ScCoPdIn (space group F-43m) / r2SCAN+rVV10 / conventional cell volume 261.2 Å³ / number of formula units Z 4
TaNi2Mo8 (space group C2/m) / SevenNet-l3i5 (machine-learned potential) / unit cell volume 338.0 Å³ / number of formula units Z 2 / volume per atom 15.36 Å³